CdInAsTe (R3m), (01-15) surface by r2SCAN+rVV10 → surface formation energy 0.6 J/m²
ZnSbN (Cm, No. 8) by r2SCAN+rVV10 → theoretical bandgap energy 0.0 eV
SrMg$_{3}$(CO$_{3}$)$_{4}$ (R32, No. 155), temperature: 600 K by DFT-r2SCAN → heat capacity at constant volume (C$_{v}$) 3.25 MJ/(m³ K)
MnIn$_{2}$I$_{8}$ (C2/m, No. 12) by DFT-HSE06 → theoretical bandgap energy 2.5 eV
AgPS (Pnma, No. 62), (001) biaxial strain, ε = +2.4% by DFT-PBEsol → lowest q = 0 optical phonon frequency ν$_{opt}$ (minus sign if imaginary) 20.82 cm^-1
Ni$_{3}$Zn$_{2}$In (P4/mmm, No. 123) by DFT-r2SCAN (remark: metallic, and in good metals electrons carry most of the heat) → Pugh ratio (K/G) 4.40, longitudinal acoustic velocity 4.72 km s⁻¹, transverse acoustic velocity 1.97 km s⁻¹, average elastic wave velocity v$_{m}$ 2.23 km s⁻¹, Debye temp. 284 K, lower limit of lattice thermal conductivity 0.88 W/mK
Ca$_{2}$YPt$_{2}$PdGa$_{3}$ (Amm2, No. 38), pressure: 3 GPa by DFT-r2SCAN → cell volume per atom 19 Å3/atom
K2LiInAs2 (Cmce), In on Li's site by r2SCAN+rVV10 with HSE06 band edges (remark: further charges may be stable) → no. of unpaired e⁻ (charge +2) 0.00, no. of unpaired e⁻ (charge +1) 1, no. of unpaired e⁻ (charge 0) 0.00
PdPtCl$_{6}$ (R-3, No. 148) by PBEsol+SOC → density of states within about 0.2 eV of the Fermi energy 0.923 states/eV per atom
Sr$_{6}$Au$_{2}$N$_{3}$Cl (P-3m1, No. 164) by DFT-r2SCAN → cell volume per atom 24 Å3/atom
SrCa$_{2}$RhIn (P4/mmm, No. 123) by DFT-r2SCAN → electric field gradient (EFG) V$_{zz}$ at rhodium nuclei -16.8 ×10²¹ V/m², rhodium electric field gradient (EFG) asymmetry parameter 0.00
orthorhombic barium orthosilicate by DFT-r2SCAN → ⟨ε$_{static}$⟩ 15.9, average polar phonon energy 44 meV, ⟨ħω_ph⟩ 43 meV